Nb2PdSe4S2 (C2/m) was studied in r²SCAN+rVV10, where its volume-specific absorption cross-section σ_abs/V of a small sphere in H₂O (400–700 nm) equals 8.9 μm²/μm³ and its volume-specific absorption cross-section σ_abs/V of a small sphere in H₂O (700–1350 nm) equals 3.8 μm²/μm³.